DD-r²SCANH with spin-orbit coupling predicts that monoclinic germanium disulfide (GeS₂) [C2/c] has an excess of the least direct gap over the band gap by DD-r2SCANH of 0.20 eV.